Q: What does HSE06 give for WS in I41md?
A: The unit-cell volume (8 atoms) is 113.4 Å³ and the volume per atom is 14.17 Å³.

Q: What does SevenNet-0 (machine-learned potential) give for CaPt₅ in P6/mmm?
A: The volume of the unit cell is 111.7 Å³ and the number of atoms in the cell is 6.

Task: estimate the r2SCAN+rVV10 result for TiOBr₂ in C2.
Answer: cell volume V 520.6 Å³ and number of formula units Z 6

Q: What does r2SCAN+rVV10 give for Y5Bi3 in P63/mcm?
A: The unit cell volume is 460.2 Å³, the number of formula units Z is 2 and the volume per atom is 28.76 Å³.

Task: estimate the vdW-DF2 result for 4H-ZnS in P63mc.
Answer: cell volume V 173.1 Å³ and number of formula units Z 4

Q: What does r2SCAN give for face-centered tetragonal In?
A: The unit cell volume is 52.59 Å³ and the number of atoms in the cell is 2.

Task: estimate the r2SCAN result for CrB-type YSi in Cmcm.
Answer: cell volume V 173.8 Å³ and number of atoms in the cell 8

Task: estimate the SevenNet-l3i5 (machine-learned potential) result for Mo₂Mn₃Si in R3̄m.
Answer: unit cell volume (hexagonal axes) 228.0 Å³, number of atoms in the cell 18 and volume per atom 12.67 Å³